Computed values

| formula | symmetry | method | remark | magnetization M [Bohr magnetons per atom] |
|---|---|---|---|---|
| antimony(III) oxide fluoride | P4/nmm, No. 129 | DFT-PBE | - | 0.00 |
| Rb2SiAs2 | Ibam | r2SCAN+rVV10 | - | 0.00 |
| Si₂OI₂ | C2/m, No. 12 | r2SCAN+D4 | - | 0.00 |
| Ti₂N₂ICl | P2₁/m, No. 11 | rev-vdW-DF2 | - | 0.00 |
| CsPN₂ | Cmce, No. 64 | DFT-r2SCAN | - | 0.00 |
| Ca₄Cd₃ | I4/mmm, No. 139 | DFT-r2SCAN | - | 0.00 |
| Mg3BN3 | P63/mmc | DFT-r2SCAN | - | 0.00 |
| CsYZn₂Se₄ | C2/m, No. 12 | r2SCAN+rVV10 | - | 0.00 |
| NaInTi₂O₆ | Pmc2₁, No. 26 | DFT-HSE06 | - | 0.00 |
| CaPd₃Zn₂ | P6/mmm, No. 191 | DFT-PBEsol | - | 0.00 |
| Cs₂MgH₄ | C2/m, No. 12 | DFT-r2SCAN | - | 0.00 |
| AgMnF₃ | Pm-3m, No. 221 | DFT-HSE06 | - | 0.00 |
| SrPtSb | P6₃/mmc, No. 194 | DFT-r2SCAN | - | 0.00 |
| CeMn₂B₆ | Immm, No. 71 | DFT-PBE | - | 0.00 |
| LiGaSe2 | Pna21 | DFT-r2SCAN | - | 0.00 |
| Na4FeOF4 | P21/m | r2SCAN+U | - | 0.00 |
| Cu₂FeCrO₄ | P2/m, No. 10 | r2SCAN+U | the magnetic order is undecided | 0.25 |
| Th₂Ag | I4/mcm, No. 140 | DFT-PBE | - | 0.00 |
| Y₄Pd₃ | I-43d, No. 220 | DFT-PBEsol | - | 0.00 |
| Ge₂AsP₃ | Pnma, No. 62 | r2SCANh | - | 0.00 |
| KScPb | F-43m, No. 216 | DFT-r2SCAN | - | 0.00 |
| UOsSn | F-43m | DFT-PBE | - | 0.64 |
| YZn₁₀Al₂ | Immm, No. 71 | r2SCAN+rVV10 | - | 0.00 |
| Pb₂Ta₃S₆ | R3m, No. 160 | DFT (LDA) | - | 0.00 |